DFT results

intermetallic Ca3Ga2Sn4 (C2/m, No. 12) by DFT-r2SCAN → mean interband ε2 from 800 to 2500 nm 24
intermetallic TaNb2Ir3 (P4/mmm, No. 123) by DFT-r2SCAN → mean interband ε2 from 800 to 2500 nm 16